Computed values

| crystal | symmetry | method | result |
|---|---|---|---|
| 2H β-gallium selenide | - | r²SCAN+D4 | exfoliation energy 14.6 meV/Å²; exfoliation energy without the dispersion term 2.85 meV/Å² |
| ScTiSe4 | P2/m, No. 10 | optB86b-vdW | exfoliation energy 29.6 meV/Å² |
| Ba6AsP2 | C2/m, No. 12 | r²SCAN+rVV10 | exfoliation energy 37.0 meV/Å²; exfoliation energy 235 meV/atom; layer states at Fermi level 0.76 per eV per atom; layer work function 2.89 eV; layer net moment 2.72 μB per formula unit |
| lead hydroxychloride | C2/m, No. 12 | r²SCAN+rVV10 | exfoliation energy 29.4 meV/Å²; exfoliation energy 79 meV/atom; layer ionisation energy 6.17 eV; layer electron affinity 2.20 eV |